Calculated properties

With r2SCAN+D3(BJ)-ATM+SOC, we obtain for the titanium indium nitride Ti3InN (space group No. 221) a conventional cell volume of 72.35 Å³ and a number of atoms in the cell of 5.
With r²SCAN, we obtain for Ag2SiSe3 (space group No. 15) a conventional cell volume (Z = 4) of 598.0 Å³.